## beta-V2O5 [P21/m, monoclinic]
r2SCAN+rVV10 results
second-order elastic constant C11: 197 GPa
second-order elastic constant C12: 70.0 GPa
second-order elastic constant C13: 17.6 GPa
second-order elastic constant C22: 284 GPa
second-order elastic constant C23: 39.5 GPa
second-order elastic constant C33: 49.0 GPa

## InAl7N5AsP2 [Pm, monoclinic], +1% uniaxial strain along [010]
DFT-r2SCAN results
lowest optical-branch frequency at the BZ center (negative for an imaginary mode): 80.53 cm^-1

## V2AsO6 [C2]
r2SCAN+U results
volumetric mass density: 5.15 g/cm3
energy above the lowest-energy combination of other phases: 16 meV atom⁻¹

## FePtNi2 [P4/mmm, tetragonal]
DFT-HSE06 results
elastic modulus C13: 127.3 GPa
elastic modulus C33: 103.3 GPa
elastic modulus C44: 114.1 GPa
largest on-site spin moment: 3.623 μ_B
Poisson's ratio (Voigt–Reuss–Hill average): 0.287
v_L (polycrystal): 4.288 km/s

## MgAl2Si10O24 [P1]
DFT-PBEsol results
heat of formation: -2.81 eV per atom

## orthorhombic AlGaN2(110) [wurtzite (10-10)]/rhombohedral RbNdO2(0001) stack
r2SCAN+rVV10 with HSE06 band edges results
remark: 4f levels left out
barrier height for holes going from AlGaN2 to RbNdO2: -2.78 eV
barrier height for electrons going from RbNdO2 to AlGaN2: -3.18 eV

## Na3AgU2S6 [C2/m]
DFT-r2SCAN results
calculated E_CBM − E_VBM in the gapped spin channel: 2.67 eV

## In5P2As2Sb [Cm, monoclinic], neutral In vacancy (next to 2 As and 2 P), 30-atom cell, from the pure elements
DFT (LDA) results
remark: doubtful: it includes the strain energy of another functional's geometry
formation enthalpy: 3.80 eV